{"compound": "CsRh3Se5", "space_group": "C2/m", "method": "HSE06 hybrid DFT", "computed band gap [eV]": 0.7}
{"compound": "Ca3NSb", "space_group": "Pm-3m", "system": "on the lattice of Ca3NBi", "method": "DFT-LDA", "hole effective mass (harmonic mean over directions) [m_0]": 0.146}
{"compound": "c-boron nitride", "system": "-2% isotropic strain within the (110) plane", "method": "DFT (PBEsol)", "minimum optical phonon frequency ω_min at the Γ point (imaginary modes negative) [cm⁻¹]": 1058, "lattice thermal conductivity at 300 K, averaged over x, y and z [W m⁻¹ K⁻¹]": 1024, "isotropic average of the lattice thermal conductivity tensor at 300 K in the absence of isotopic disorder [W m⁻¹ K⁻¹]": 2106, "observed": "unstrained BN (cubic, F-43m): thermal conductivity = 740 W/(m K) (296 K)"}
{"compound": "Mg4S3Te", "space_group": "Cm", "system": "at 4 GPa", "method": "HSE06@PBE", "computed direct gap E_g,dir [eV]": 2.946}